We ran r²SCAN+U on NiPdO<sub>3</sub> in Imm2, #44 and found that its elastic constant C<sub>44</sub> is 23.7 GPa, its elastic constant C<sub>55</sub> is 68.3 GPa and its elastic constant C<sub>66</sub> is 68.3 GPa. When La4FeOS6 in Cm is calculated with r²SCAN, the net magnetization is 0.0 μB per atom. When Ti2NbRh5 in Pbam is calculated with r²SCAN, the L* is 80, the CIE a* is 1, the b* is -2 and the C* is 2. When a Hf<sub>3</sub>Rh<sub>5</sub> contact to GaP(100) is calculated with r²SCAN, the areal energy density of the interface is 0.79 J/m^2. We ran r²SCAN on SrAu<sub>2</sub>P<sub>4</sub> in Fddd, #70 (at 300 K) and found that its median mean free path of heat carriers is 7.5 nm, its median heat-carrier speed is 1.7 km s⁻¹ and its median relaxation time of heat-carrying phonons is 4.5 ps. When Th2NiP2 in P63/mmc is calculated with r²SCAN, the enthalpy of formation is -1.5 eV/atom. When Ba<sub>3</sub>CaLa<sub>2</sub>N<sub>4</sub> in Pm, #6 (at 6 GPa) is calculated with BEEF-vdW, the density of electronic states g(E) within roughly 0.2 eV on either side of the Fermi level is 0.314 states/eV per atom. We ran r²SCAN+rVV10 on Zn<sub>4</sub>(P<sub>2</sub>S<sub>6</sub>)<sub>3</sub> in C2/m, #12 and found that its average phonon frequency of the Zn atoms is 144 cm^-1, its average phonon frequency of the P atoms is 406 cm^-1 and its average phonon frequency of the S atoms is 254 cm^-1. We ran r²SCAN on ZnGaSn in I4mm, #107 and found that its D(E<sub>F</sub>) with spin-orbit interaction is 0.37 per eV per atom. When Si on Al's site in ZnAlON in Pmc21 is calculated with HSE06, the transition level ε(+/0) measured from the VBM is 3.40 eV and the donor ionization energy (+/0) is 0.05 eV. We ran r²SCAN on Mg6IrPt5 in P2/m and found that its spectral width of the indefinite-permittivity range is 0.00 eV and its average interband contribution to Im(ε) in the 800–2500 nm range is 34. When AgGaSnSe<sub>4</sub> in I-4, #82 is calculated with r²SCAN+rVV10, the average electron effective mass is 0.18 m_e. When amorphous La55Si45 oxide is calculated with r²SCAN+rVV10 (remark: a learned potential made the glass), the Cahill minimum lattice thermal conductivity at 300 K is 0.78 W/(m K), the Cahill minimum lattice thermal conductivity κ<sub>min</sub> at high temperature is 0.85 W/(m K), the longitudinal speed of sound is 4.57 km s⁻¹ and the v<sub>T</sub> is 2.32 km s⁻¹. We ran r²SCAN on W<sub>4</sub>IrB<sub>4</sub> in C2/m, #12 and found that its ρ<sub>calc</sub> is 16.44 g/cm³, its energy relative to the most stable decomposition products is 48 meV per atom, its atomization energy per atom is 7.40 eV/atom and its electronic DOS g(E<sub>F</sub>) is 0.38 per eV per atom. When Sr<sub>2</sub>NbVO<sub>6</sub> in I4/m, #87 is calculated with r²SCAN+U, the average electron effective mass is 0.66 m_e. We ran r²SCAN+U on K3UF7 in I41/a and found that its calculated minimum direct energy gap is 2.17 eV and its calculated band gap with SOC is 2.00 eV.